crystal  space group  system  functional  remark  result
Ga2TeS2  Cc  N-for-S substitution, Wyckoff position 4a (0.03, 0.41, 0.11)  HSE  further charges may be stable  acceptor level (0/-) above Ev 0.15 eV; acceptor level (0/-) below Ec 2.38 eV
FeSi4As4  P1  As vacancy, site 1a at 0.16 0.02 0.31  r²SCAN with HSE06 band edges  further charges may be stable  donor level (+/0) above Ev 0.73 eV; donor level (+/0) below Ec 1.01 eV; acceptor level (0/-) above Ev 0.99 eV; acceptor level (0/-) below Ec 0.76 eV; transition level (-/3-) above Ev 1.37 eV; transition level (-/3-) below Ec 0.38 eV
monoclinic ZrO2  P21/c  Cl on O's site next to F on O's site  HSE  -  transition level (4+/2+) above Ev 0.32 eV; transition level (4+/2+) below Ec 4.89 eV; double donor level (2+/+) above Ev 4.70 eV; double donor level (2+/+) below Ec 0.51 eV; donor level (+/0) above Ev 4.89 eV; donor level (+/0) below Ec 0.32 eV
CuMgVO4  Cmcm  antisite Cu on the Mg sublattice  DD-RSH-CAM  -  donor level (+/0) above Ev 2.05 eV; donor level (+/0) below Ec 2.03 eV; acceptor level (0/-) above Ev 3.61 eV; acceptor level (0/-) below Ec 0.47 eV
CuGa3As2Se2  P-4m2  Cu vacancy defect  HSE  -  acceptor level (0/-) above Ev 0.05 eV; acceptor level (0/-) below Ec 0.92 eV
YAG (Y3Al5O12)  -  Mg-for-Y substitution  HSE  -  donor level (+/0) above Ev 0.94 eV; donor level (+/0) below Ec 5.37 eV; acceptor level (0/-) above Ev 0.99 eV; acceptor level (0/-) below Ec 5.32 eV
AsS  Pbcn  H interstitial  HSE  -  transition level (+/-) above Ev 0.87 eV; transition level (+/-) below Ec 0.33 eV
Ga2Si2O7  P21/c  O vacancy, site 4e at 0.3 0.51 0.15  DD-RSH-CAM  further charges may be stable  transition level (2+/0) above Ev 4.92 eV; transition level (2+/0) below Ec 3.11 eV
baddeleyite TiO2  -  O vacancy defect, Wyckoff 4e, x = 0.44, y = 0.18, z = 0.65  HSE  further charges may be stable  double donor level (2+/+) above Ev 3.08 eV; double donor level (2+/+) below Ec 0.75 eV
antifluorite Be2C  -  Be self-interstitial  r²SCAN with HSE06 band edges  further charges may be stable  double donor level (2+/+) above Ev 1.84 eV; double donor level (2+/+) below Ec 0.08 eV; donor level (+/0) above Ev 1.89 eV; donor level (+/0) below Ec 0.02 eV
ordered AgGaTe1.5Se0.5  C2  Se vacancy defect  HSE  -  transition level (2+/0) above Ev 0.24 eV; transition level (2+/0) below Ec 1.02 eV; acceptor level (0/-) above Ev 0.83 eV; acceptor level (0/-) below Ec 0.42 eV; double acceptor level (-/2-) above Ev 1.09 eV; double acceptor level (-/2-) below Ec 0.17 eV
ordered Ba0.5Ca0.5Te2  P4/nbm  Br-for-Te substitution  DD-RSH-CAM  -  acceptor level (0/-) above Ev 0.15 eV; acceptor level (0/-) below Ec 0.83 eV
zinc-blende InAs  F-43m  interstitial Al  r²SCAN+rVV10 with HSE06 band edges  further charges may be stable  triple donor level (3+/2+) above Ev 0.39 eV; triple donor level (3+/2+) below Ec 0.03 eV
BeGeN2  I-42d  N vacancy  HSE  -  donor level (+/0) above Ev 3.17 eV; donor level (+/0) below Ec 1.29 eV; acceptor level (0/-) above Ev 3.79 eV; acceptor level (0/-) below Ec 0.67 eV
K2SrP4O12  I-4  antisite K on the Sr sublattice  r²SCAN with HSE06 band edges  further charges may be stable  acceptor level (0/-) above Ev 2.03 eV; acceptor level (0/-) below Ec 5.61 eV
Ca6SnO8  Fm-3m  antisite Ca on the Sn sublattice  HSE  further charges may be stable  double acceptor level (-/2-) above Ev 1.49 eV; double acceptor level (-/2-) below Ec 3.42 eV